First-principles data

Calculations on trigonal YGa<sub>2</sub>ScN<sub>4</sub> [#156] with DFT-PBEsol yield a unit cell volume of 109.1 Å³ and a number of atoms in the cell of 8. Calculations on cubic ReTe<sub>2</sub> [#205] with PET-MAD-S 1.6 (machine-learned potential) yield a unit cell volume of 275.9 Å³, a number of formula units Z of 4 and a volume per atom of 22.99 Å³. With DFT-r2SCAN, we obtain for NbV2MoB4 [Amm2] a unit cell volume (Z = 2) of 159.2 Å³. Calculations on monoclinic CsNaNpBr<sub>5</sub> [#15] with r²SCAN+U yield a unit cell volume (Z = 4) of 1330 Å³.